Compound	Space group	Method	Result
GdCdGa	P-62m	r2SCAN	gadolinium 5d occupation number per atom 2.3; DOS-weighted average of E − E_F over occupied Gd 5d states -2.19 eV; gadolinium 4f occupation number per atom 7.0; DOS-weighted average of E − E_F over occupied Gd 4f states -5.69 eV; cadmium 4d occupation number per atom 9.9; DOS-weighted average of E − E_F over occupied Cd 4d states -9.34 eV
cubic Ti₇Te	Fm-3m	r2SCAN	calculated band-gap energy 0.0 eV